Computed values

DFT-r2SCAN run on Pd3MnO8 (No. 166) finished: volume of the conventional unit cell (hexagonal axes) = 448.9 Å³, number of formula units Z = 3
PET-OMat-S (machine-learned potential) run on FeMoB8 (No. 12) finished: volume of the conventional unit cell = 159.0 Å³, number of atoms in the cell = 20
vdW-DF2 run on AgTi4C2Sb (No. 187) finished: volume of the conventional unit cell (Z = 1) = 125.8 Å³, volume per atom = 15.73 Å³
SevenNet-0 (machine-learned potential) run on MgCa4Te4S (No. 71) finished: volume of the conventional unit cell (Z = 2) = 599.9 Å³, volume per atom = 30.00 Å³
GAM run on RhCuAl2 (P4/mmm) finished: volume of the conventional unit cell = 54.00 Å³, number of formula units Z = 1
DFT (LDA) run on LiZn (Fd-3m) finished: volume of the conventional unit cell = 210.5 Å³, number of formula units Z = 8, volume per atom = 13.16 Å³
AM05 run on InCsCl3 (No. 87) (remark: it relaxed far from the starting structure) finished: volume of the conventional unit cell (100 atoms) = 3364 Å³
r²SCAN+U run on Ni2Mo3O12 (C2/c) finished: volume of the conventional unit cell = 1058 Å³, number of formula units Z = 4